With r²SCAN+rVV10, we obtain for Mg(OH)2(0001) [P-3m1] grown on Ir(111) [Fm-3m] (remark: this method missed its lab check) a bulk static ε_zz of the film material (z along the film normal) of 4.10 and an optical permittivity ε_opt of the film material (bulk crystal, along the film normal) of 2.56.